First-principles data

Task: estimate the DFT-PBE result for ScAu2 in I4/mmm, #139.
Answer: calculated electronic band gap 0.0 eV